Simulation summary

We ran DFT (r2SCAN) on TiTa6W2 (space group C2/m) and found that its average Bader charge of Ti is 1.17 e, its average Bader charge of Ta is 0.15 e and its average Bader charge of W is -1.04 e. We ran DFT (r2SCAN) on SnZn₃La₂ (space group Fmmm, #69) and found that its average Bader charge of La is 1.41 e, its average Bader charge of Zn is -0.55 e and its average Bader charge of Sn is -1.17 e. When Cr₅W (space group Cmmm, #65) is calculated with DFT (r2SCAN), the average Bader charge of W is -0.62 e and the average Bader charge of Cr is 0.12 e. When AgPd₂Sc₃ (space group P4/mmm, #123) is calculated with DFT (r2SCAN), the average Bader charge of Sc is 1.58 e, the average Bader charge of Pd is -1.68 e and the average Bader charge of Ag is -1.38 e.